NiAs-type scandium monotelluride (ScTe) was studied in GGA-PBEsol, where its lowest zone-center optical phonon frequency (negative if imaginary) equals 120.0 cm⁻¹, its average linear thermal expansion coefficient at room temperature equals 12.01 10⁻⁶/K, its linear thermal expansion coefficient perpendicular to the c axis at room temperature equals 12.48 10⁻⁶/K, its α_c at room temperature equals 11.05 10⁻⁶/K, its macroscopic Grüneisen parameter at room temperature equals 1.507 and its constant-pressure heat capacity (Cp) at room temperature equals 49.48 J/(mol K).
Within GGA-PBEsol, ordered In0.25Ga0.75As [P-4m2] is found to have a lowest zone-center optical phonon frequency (negative if imaginary) of 50.18 cm⁻¹, an average linear thermal expansion coefficient at room temperature of 6.045 10⁻⁶/K, a macroscopic Grüneisen parameter at room temperature of 0.732, a constant-pressure heat capacity (Cp) at room temperature of 47.02 J/(mol K) and an entropy S at T = 298.15 K of 69.32 J/(mol K).